Pt$_5$CuZn$_6$ [P2/m, monoclinic]
functional: r²SCAN
L* value: 81
a* (CIELAB colour): 1
color parameter b*: 5
C*: 5

Sc$_2$HfIr$_3$ [P4/mmm, tetragonal]
functional: r²SCAN
L* value: 74
a* (CIELAB colour): 7
color parameter b*: 10
C*: 12